First-principles data

Formula  Symmetry  System  Method  Calculated band gap [eV]
rhombohedral ZrBi$_{2}$CaO$_{6}$  R3, No. 146  pressurized to 6 GPa  AM05  3.13
rhombohedral SnPd$_{3}$Ba$_{2}$  R$\bar{3}$m, No. 166  -  DFT-HSE06  0.00